GFN1-xTB (tight binding) predicts that Ge3Si7Sn4 (Imm2) (+1.5% uniaxial deformation along [010]) has an atomic volume of 25.3 Å³ per atom.
GFN1-xTB (tight binding) predicts that zinc-blende BeSe (F-43m) (-2.4% uniaxial strain along [110]) has an atomic volume of 16.7 Å³ per atom.